Calculated properties

[r2SCAN meta-GGA] Zr₃Pd₁₂In in P4/mmm, #123: CIELAB lightness L* = 84, a* value = -1, CIELAB yellow-blue coordinate b* = -1, chroma (C*_ab) = 2
[r2SCAN meta-GGA] HoCuSb2 in P4/nmm: CIELAB lightness L* = 75, a* value = 1, CIELAB yellow-blue coordinate b* = 0.00, chroma (C*_ab) = 1
[r2SCAN meta-GGA] HfCoNiSn in F4̄3m, #216: CIELAB lightness L* = 72, a* value = -3, CIELAB yellow-blue coordinate b* = 0.00, chroma (C*_ab) = 3
[r2SCAN+rVV10] Nd₂BiN in P4/nmm, #129: CIELAB lightness L* = 68, a* value = -1, CIELAB yellow-blue coordinate b* = -1, chroma (C*_ab) = 2
[r2SCAN+rVV10] LaMg₈Sb₆ in R3̄, #148: CIELAB lightness L* = 69, a* value = -1, CIELAB yellow-blue coordinate b* = -9, chroma (C*_ab) = 9
[r2SCAN meta-GGA] SrRhPdGe₂ in I4̄m2, #119: CIELAB lightness L* = 71, a* value = 8, CIELAB yellow-blue coordinate b* = 4, chroma (C*_ab) = 9
[r2SCAN meta-GGA] GdAuIn in P-62m: CIELAB lightness L* = 78, a* value = 3, CIELAB yellow-blue coordinate b* = 7, chroma (C*_ab) = 8
[r2SCAN meta-GGA] TiTaMoCo in F4̄3m, #216: CIELAB lightness L* = 81, a* value = -2, CIELAB yellow-blue coordinate b* = -3, chroma (C*_ab) = 3
[r2SCAN meta-GGA] VRhAl₂ in P4/mmm, #123: CIELAB lightness L* = 78, a* value = 3, CIELAB yellow-blue coordinate b* = 2, chroma (C*_ab) = 4
[r2SCAN meta-GGA] ScHf5Zn6 in Immm: CIELAB lightness L* = 79, a* value = -1, CIELAB yellow-blue coordinate b* = 1, chroma (C*_ab) = 2
[r2SCAN meta-GGA] Sc₃RuGa₂AlGe₂ in Amm2, #38: CIELAB lightness L* = 75, a* value = 2, CIELAB yellow-blue coordinate b* = -5, chroma (C*_ab) = 6
[r2SCAN meta-GGA] Zr2NiPt in P21/m: CIELAB lightness L* = 77, a* value = 0.00, CIELAB yellow-blue coordinate b* = 3, chroma (C*_ab) = 3
[r2SCAN+U] Cu₃MgCo₄O₁₂ in Im3̄, #204: CIELAB lightness L* = 66, a* value = -5, CIELAB yellow-blue coordinate b* = 2, chroma (C*_ab) = 5
[r2SCAN meta-GGA] Zr₃C₂O in C2/m, #12: CIELAB lightness L* = 68, a* value = 11, CIELAB yellow-blue coordinate b* = 23, chroma (C*_ab) = 26
[r2SCAN meta-GGA] PtCu₂Zn₃ in P3̄m1, #164: CIELAB lightness L* = 89, a* value = 4, CIELAB yellow-blue coordinate b* = 27, chroma (C*_ab) = 27
[r2SCAN meta-GGA] IrPtGe₂ in Pmn2₁, #31: CIELAB lightness L* = 75, a* value = 2, CIELAB yellow-blue coordinate b* = 0.00, chroma (C*_ab) = 2
[r2SCAN meta-GGA] Y₂IrP in Amm2, #38: CIELAB lightness L* = 76, a* value = -2, CIELAB yellow-blue coordinate b* = 1, chroma (C*_ab) = 2
[r2SCAN meta-GGA] MgAgGa4 in F-43m: CIELAB lightness L* = 90, a* value = 7, CIELAB yellow-blue coordinate b* = -4, chroma (C*_ab) = 8
[r2SCAN meta-GGA] ordered Mo₃Ga₀.₅Al₀.₅ in Pm3̄, #200: CIELAB lightness L* = 81, a* value = -1, CIELAB yellow-blue coordinate b* = 2, chroma (C*_ab) = 2
[r2SCAN meta-GGA] CaLaRu₂Sn₂ in P4mm, #99: CIELAB lightness L* = 74, a* value = 1, CIELAB yellow-blue coordinate b* = 2, chroma (C*_ab) = 2
[r2SCAN meta-GGA] Sc₃RhGa₂ in P4/mmm, #123: CIELAB lightness L* = 79, a* value = 1, CIELAB yellow-blue coordinate b* = 4, chroma (C*_ab) = 4
[r2SCAN meta-GGA] ScVSn in P4/nmm, #129: CIELAB lightness L* = 73, a* value = 8, CIELAB yellow-blue coordinate b* = -1, chroma (C*_ab) = 8
[r2SCAN+U] Pu₂ClF₆ in Immm, #71: CIELAB lightness L* = 36, a* value = 0.00, CIELAB yellow-blue coordinate b* = 2, chroma (C*_ab) = 2
[r2SCAN meta-GGA] Y₆RhGa₂ in P6̄2m, #189: CIELAB lightness L* = 73, a* value = 1, CIELAB yellow-blue coordinate b* = 1, chroma (C*_ab) = 2
[r2SCAN meta-GGA] HfRh₅Zn₄ in P4/mmm, #123: CIELAB lightness L* = 76, a* value = -1, CIELAB yellow-blue coordinate b* = 3, chroma (C*_ab) = 3
[r2SCAN meta-GGA] Fe₂HfSb in Fm3̄m, #225: CIELAB lightness L* = 71, a* value = 2, CIELAB yellow-blue coordinate b* = -2, chroma (C*_ab) = 3
[r2SCAN meta-GGA] Ti₄Nb₄Ir in I4/mmm, #139: CIELAB lightness L* = 82, a* value = 1, CIELAB yellow-blue coordinate b* = 4, chroma (C*_ab) = 4
[r2SCAN meta-GGA] SrRu₂Ga₅ in Immm, #71: CIELAB lightness L* = 79, a* value = 0.00, CIELAB yellow-blue coordinate b* = 7, chroma (C*_ab) = 7
[r2SCAN meta-GGA] FeNiIr₄Ga₂ in P4/mmm, #123: CIELAB lightness L* = 79, a* value = 1, CIELAB yellow-blue coordinate b* = -2, chroma (C*_ab) = 3
[r2SCAN meta-GGA] Zr₆NiAl₂ in P6̄2m, #189: CIELAB lightness L* = 79, a* value = 1, CIELAB yellow-blue coordinate b* = 2, chroma (C*_ab) = 3
[r2SCAN meta-GGA] La₃Al₃Si₂ in Cmcm, #63: CIELAB lightness L* = 75, a* value = 0.00, CIELAB yellow-blue coordinate b* = 3, chroma (C*_ab) = 3
[r2SCAN meta-GGA] Ra₅Al₅Pb in P6̄m2, #187: CIELAB lightness L* = 79, a* value = 0.00, CIELAB yellow-blue coordinate b* = 2, chroma (C*_ab) = 2